DFT results

1. Sr2CoNbO6 (Fm-3m), at 300 K: r2SCAN+U phonon frequency at which cumulative κ$_{lat}$ reaches 50% of the total 124 cm^-1, phonon frequency at which cumulative κ$_{lat}$ reaches 90% of the total 353 cm^-1
2. BaCuLaSeTe$_{2}$ (Cmcm): r2SCAN+rVV10 size of the La NMR quadrupolar coupling C$_{Q}$ 19.4 MHz, maximum lanthanum nuclear quadrupole resonance (NQR) frequency 4.16 MHz, zz component of the Cu electric-field-gradient tensor in its principal axis system -1.15 ×10²¹ V/m², EFG asymmetry parameter η at the Cu site 0.33, size of the Cu NMR quadrupolar coupling C$_{Q}$ 6.11 MHz, maximum copper nuclear quadrupole resonance (NQR) frequency 3.11 MHz